- AuCN (P6mm): HSE06 calculated minimum vertical gap between the valence and conduction bands 2.02 eV, calculated band gap with SOC 1.41 eV, calculated direct band gap with SOC 1.75 eV
- lanthanum copper magnesium selenide (LaCuMgSe3) (No. 11): r2SCAN volume per atom 23.0 A^3/atom
- O6PtRaTe (No. 149): r2SCAN number of electrons in occupied 5d states per Pt atom 7.6, occupied Pt 5d band centre relative to the VBM -3.37 eV, number of electrons in occupied 5s states per Te atom 0.8, occupied Te 5s band centre relative to the VBM -9.88 eV, number of electrons in occupied 5p states per Te atom 1.3, occupied Te 5p band centre relative to the VBM -5.81 eV
- R-3m As(0001) on P63/mmc InGaO3(0001): r2SCAN+rVV10 (remark: this method failed a lab check: work of separation) ideal work of separation (W_sep) 0.37 J/m²
- Fr2I5P (No. 107): PBEsol Debye temperature from elastic constants 92.44 K
- double perovskite strontium aluminum tantalate (No. 225): r2SCAN rigidity modulus 119 GPa, Young's modulus (Y) 295 GPa, Poisson's coefficient ν 0.24, density ρ 6.74 g/cm^3, bulk modulus −V(∂P/∂V) 188 GPa, universal elastic anisotropy (AU) 0.08
- calcium zinc germanide (CaZnGe) (No. 187): r2SCAN N(EF) 0.27 per eV per atom
- Hf-Co-Zn compound Hf2CoZn (No. 123): r2SCAN size of the Co NMR quadrupolar coupling CQ 7.14 MHz, highest pure quadrupole resonance frequency of cobalt 1.53 MHz, Zn-site Vzz 0.36 ×10²¹ V/m², EFG asymmetry (Zn) 0.00, size of the Zn NMR quadrupolar coupling CQ 1.07 MHz, highest pure quadrupole resonance frequency of zinc 0.321 MHz